formula	symmetry	method	volume per atom [Å3/atom]
LiICl<sub>4</sub>	P2<sub>1</sub>/c, #14	r2SCAN+rVV10	25